DFT results

(111)-oriented AlU surface (#63) / r2SCAN meta-GGA / work function Φ: 3.90 eV
La4Br5Cl (C2/m), (010) surface, 8.0 Å film / DFT (PBEsol) / work function Φ: 2.65 eV
(100)-oriented Al₅Ni₂Ti surface (#139), 9.8 Å film / SG4 / work function Φ: 4.45 eV
(001)-oriented CoGdSi₂ surface (#63), terminated by CoGdSi2 over CoGdSi2 / r2SCAN meta-GGA / work function Φ: 4.00 eV
(001)-oriented PtIr₂V₃ surface (#123), terminated by half a plane of Pt over V / r2SCAN meta-GGA / work function Φ: 4.41 eV
ditantalum silicide (Ta₂Si) (#62), (100) surface, terminated by half a plane of Si over Ta / r2SCAN meta-GGA / work function Φ: 4.66 eV
(110)-oriented Ag₄Au surface (#87), 4.5 Å film / rMGGAC / work function Φ: 3.94 eV
Mg2PtZn3 (R-3m), (10-11) surface, ending in half a plane of Zn over Mg / r2SCAN meta-GGA / work function Φ: 3.62 eV
(100)-oriented La₃Ge₃Cl₂ surface (#12), terminated by Cl over Cl and La / r2SCAN+rVV10 / work function Φ: 4.42 eV
(10-10)-oriented Co₉Ta₂Hf surface (#164) / r2SCAN meta-GGA / work function Φ: 4.22 eV
(001)-oriented Cr₄YC₄ surface (#87), terminated by Cr4YC4 over Cr4YC4 / r2SCAN meta-GGA / work function Φ: 3.83 eV
(0001)-oriented Zr₅GeSb₃ surface (#193), terminated by half a plane of Zr₂Ge over Zr₃Sb₃ / r2SCAN meta-GGA / work function Φ: 3.37 eV